Simulation summary

With DFT-r2SCAN, we obtain for SrMg$_4$S$_3$O$_2$ in Cm (remark: doubtful: the cell and its end members may not have kept one structure) a mixing energy relative to SrMg$_4$S$_5$ and SrMg$_4$O$_5$ in the C2/m structure of 128.7 meV/atom.